Crystal, Symmetry, System, Method, Remark, Result
C₁₄H₁₃NO₂, P-1, -, r2SCAN+rVV10, -, energy spacing of the two uppermost valence bands 0.04 eV
Be₂Hg₃Se₅, R3m, -, r2SCANh, -, theoretical bandgap energy 0.53 eV
Al₄As₃CdSbSe, Pm, +1.5% (100) biaxial strain, DFT-HSE06, -, maximum distance from Cd to its first-shell neighbors 2.776 Å; ε⊥ (normal to the (100) plane) -0.885 %
Mg2MnWO6, R3, -, r2SCAN+U, -, ω_max 807 1/cm; highest longitudinal-optic mode frequency at the Brillouin zone centre 805 1/cm; average phonon wavenumber 376 1/cm; equivalent Debye temperature for the first phonon frequency moment 721 K; ZPVE 69.9 meV/atom
NaTl2BiF6, P21/c, -, DFT-HSE06, -, theoretical minimum vertical gap between the valence and conduction bands 5.32 eV
In₂Mg₃S₆, R3, positive charge carriers (holes), HSE06+SOC, -, maximum S²σ/τ at room temperature 8.6 ×10¹⁰ W/(m K² s); maximum S²σ/τ at 600 K 16 ×10¹⁰ W/(m K² s); maximum S²σ/τ at 900 K 18 ×10¹⁰ W/(m K² s)
C₁₀H₁₁N₃O₄, P-1, -, r2SCAN+rVV10, -, average atomic basin volume of carbon from Bader analysis 8.2 Å3; average atomic basin volume of hydrogen from Bader analysis 4.8 Å3; average atomic basin volume of oxygen from Bader analysis 17.3 Å3; average atomic basin volume of nitrogen from Bader analysis 12.9 Å3
As₂GaSi₅SrZn, P-3m1, -, DFT-r2SCAN, -, E_form -0.36 eV atom⁻¹
YOF(0001)–Ni(111) interface, -, -, r2SCAN+rVV10 with HSE06 band edges, -, barrier height ΦBn 3.08 eV
KMnNaO₂, Cccm, -, DFT-r2SCAN, -, TN 244 K; molecular-field ordering temperature 755 K; paramagnetic Curie temperature θp -752 K; spin-wave bandwidth 77 meV; speed of the fastest magnons 27 km s⁻¹
BaO₅SiZr, C2/c, "potassium substituting for barium, 1 out of 4", DFT-PBEsol, -, total spin moment per cell 1 Bohr magnetons; largest local spin magnetic moment μ_spin 0.139 Bohr magnetons
Pt(111) [Fm-3m]/WSe₂(0001) [P6₃/mmc] interface, -, -, r2SCAN+rVV10, -, minimum interfacial distance 2.61 Å; dipole-induced potential shift at the interface 1.17 eV
Cs₂MnSnTe₄, Fddd, -, r2SCAN+rVV10, without LO-TO splitting, top zone-centre optical mode 209 1/cm
PbSSeZn, P2/m, -, DFT-r2SCAN, -, ⟨d⟩ from the Zn site to its 6 NNs 2.852 Å
AgGeYb, P-62m, -, DFT-r2SCAN, -, Vzz(Ag) 2.09 ×10²¹ V/m²; asymmetry parameter η of the Ag EFG tensor 0.51
BaBi2O6, P-31m, -, an optimally tuned hybrid (PBE-based), -, SR exact-exchange weight from optimal tuning 19.9 %; quadratic spread of the Wannier function used to tune the functional 3.08 Å²
K2NiF4-type F₄MnRb₂, -, -, r2SCAN+SOC, -, MAE/V 0.053 MJ/m³; magnetocrystalline energy 0.041 meV per magnetic atom
film of SrF₂(110) [Fm-3m] on RuSe₂(100) [Pa-3], -, -, r2SCAN+rVV10 with HSE06 band edges, -, barrier height for holes going from SrF₂ to RuSe₂ -4.02 eV; barrier height for electrons going from RuSe₂ to SrF₂ 3.83 eV
C₃Lu₂N₆, R-3c, uniaxially strained by -0.8% along [1-100], DFT-r2SCAN, -, minimum optical phonon frequency ω_min at the Γ point (imaginary modes negative) 51.10 1/cm; direction-averaged optical dielectric constant 3.641; zero-frequency electronic refractive index (directional average) 1.908
ordered Hf₁.₅Ti₀.₅Rh, P4/mmm, -, DFT-r2SCAN, "metallic, and in good metals electrons carry most of the heat", "Pugh's ductility index (B/G) 2.72; vl 4.36 km s⁻¹; vt 2.16 km s⁻¹; vm 2.43 km s⁻¹; Debye temperature 276 K; κL,min 0.70 W/m·K"
Au₄Cu₄Zn, I4/mmm, -, DFT-r2SCAN, -, E_form -0.09 eV atom⁻¹
wurtzite CdTe, P63mc, self-trapped electron, r2SCAN+rVV10, no self-trapped carrier was found, trapping energy E_trap 0.00 eV
C₁₄H₂₄Cl₁₂MnN₈Nb₆, Fm-3m, -, r2SCAN+rVV10 and HSE06, -, static relative permittivity 4.6
amorphous Te–O (33.3 at.% Te and 66.7 at.% O), -, nitrogen interstitial, DFT-HSE06, this method missed its lab check; a learned potential made the glass; only 2 of 6 sites gave a value, "trap level σ over sites (vertical transition -3 → -2, energies from Ev) 0.14 eV"
F₃FrRb₂, Immm, -, DFT-r2SCAN, -, mh* (∥ b) 0.50 mₑ
Ge₄La₂NiZn₃, P-4m2, -, DFT-r2SCAN, -, lightness (L*) 81; color coordinate a* -1; colour coordinate b* 7; chroma C* 7
BaBr₈Na₂Np, P2/m, -, DFT-HSE06, -, theoretical minimum vertical gap between the valence and conduction bands 2.09 eV
FeNaO₃, R-3, -, SOGGA, -, harmonic mean of the directional hole effective masses 3.790 mₑ; largest local spin magnetic moment μ_spin 2.144 Bohr magnetons
C₈H₁₂O₂S, P2₁, -, r2SCAN+rVV10 shifted to the HSE06 gap, -, RI at 589 nm (vibration direction 34° from a) 1.62; RI at 589 nm (along b) 1.70; refractive index at 26° from [001] at a wavelength of 589 nm 1.71
ordered In₀.₂Al₀.₈As(10-1) surface, P2₁, -, r2SCAN+rVV10, -, surface energy 0.84 J/m2
CaFeNi₃Ru, P6/mmm, "(2,2) superlattice", PBEsol+DMFT, -, largest screened d-shell local moment in the paramagnetic phase 2.456 Bohr magnetons; largest instantaneous d-shell moment m_inst 2.664 Bohr magnetons
Ga₆NTa₁₀, P-31m, -, DFT-r2SCAN, -, shear modulus μ 121 GPa; Young's modulus E 304 GPa; Poisson's ratio 0.26; D_calc 13.9 g/cm3; inverse volume compressibility 209 GPa; elastic anisotropy (universal index) 0.14